cubic Cs6I2Te (space group Fm-3m) by PBE -> unit-cell volume 2844 Å³, number of atoms in the cell 36, volume per atom 79.00 Å³
tetragonal Ag2O2Sr (space group I41/amd) by r2SCAN -> unit-cell volume 333.6 Å³, number of formula units Z 4, volume per atom 16.68 Å³
rhombohedral Ni3O6Pt (space group R3) by HSE06 -> unit-cell volume (hexagonal axes, 30 atoms) 292.4 Å³
orthorhombic BaKO4V (space group Pnma) by r2SCAN -> unit-cell volume (Z = 4) 475.4 Å³
monoclinic CaGe2O9Sn2 (space group C2) by PBEsol -> unit-cell volume (28 atoms) 380.0 Å³
cubic BIn2Pt6 (space group Fm-3m) by PBEsol -> unit-cell volume (36 atoms) 548.6 Å³
NaNb6Ge6Sb6 (space group P4/nmm) by r2SCAN+rVV10 -> unit-cell volume 745.2 Å³, number of formula units Z 2, volume per atom 19.61 Å³
cubic Ir3Si (space group Pm-3m) by PBE -> unit-cell volume (Z = 1) 56.21 Å³, volume per atom 14.05 Å³